With DFT-r2SCAN, we obtain for Pt2Fe (space group #139) (remark: has imaginary modes; without LO-TO splitting) a highest optical phonon frequency at Γ of 264 cm^-1.